First-principles data

Calculations on tetragonal FeAl4N5 in I-4 with r2SCAN, quasi-harmonic to first order, at constant pressure, with the electrons' part, if any yield a heat capacity at constant pressure at 300 K by r2SCAN of 159 J/(mol K).